Computed values

Calculations on F on O's site next to La on Al's site in alpha-Al2O3 [R-3c] with r2SCAN yield a pair binding energy for F_O^{+1} + La_Al^{+1} → (F_O–La_Al)^{+2} (positive means attraction) of 0.04 eV, a pair binding energy for F_O^{+1} + La_Al^{0} → (F_O–La_Al)^{+1} (positive means attraction) of 0.44 eV and a pair binding energy for F_O^{-1} + La_Al^{0} → (F_O–La_Al)^{-1} (positive means attraction) of 1.67 eV.

Calculations on Zr on Hf's site next to a vacancy of O in HfO2 [Pca21] with HSE06 yield a pair binding energy for Zr_Hf^{0} + Va_O^{+2} → (Zr_Hf–Va_O)^{+2} (positive means attraction) of 0.01 eV, a pair binding energy for Zr_Hf^{0} + Va_O^{+1} → (Zr_Hf–Va_O)^{+1} (positive means attraction) of 0.05 eV, a pair binding energy for Zr_Hf^{0} + Va_O^{0} → (Zr_Hf–Va_O)^{0} (positive means attraction) of 0.09 eV, a pair binding energy for Zr_Hf^{0} + Va_O^{-1} → (Zr_Hf–Va_O)^{-1} (positive means attraction) of 0.21 eV and a pair binding energy for Zr_Hf^{0} + Va_O^{-2} → (Zr_Hf–Va_O)^{-2} (positive means attraction) of 0.31 eV.